First-principles data

With r²SCAN+DMFT at 600 K with a fixed double counting, we obtain for TbHoFe4 (F-43m) a relative change in ρ at one-tenth of the assumed scattering rate of 12 % and a paramagnetic-state electron thermal conductivity at 600 K from dynamical mean-field theory of 12.4 W m⁻¹ K⁻¹.